Calculated properties

Crystal  Symmetry  System  Functional  Share of the equilibrium shape on {001} [%]
NpOS  P4/nmm  face: (0 0 1)  DFT (r2SCAN)  34